Simulation summary

MnHf$_{3}$Sc$_{3}$TeSe (space group P-6), antiferromagnetic order between adjacent (10-10) planes
functional: DFT-HSE06
remark: doubtful: it includes the strain energy of another functional's geometry
energy relative to the ferromagnetic start: 100.3 meV per Mn atom

MnO$_{4}$ (space group P2/m), antiferromagnetic order between adjacent (010) planes
functional: r²SCAN+D3(BJ)
remark: doubtful: it includes the strain energy of another functional's geometry
energy relative to the ferromagnetic start: 604.1 meV per Mn atom

MnCdSSe (space group Pmm2), antiferromagnetic order between adjacent (010) planes
functional: DFT-r2SCAN
remark: doubtful: it includes the strain energy of another functional's geometry
energy relative to the ferromagnetic start: -61.74 meV per Mn atom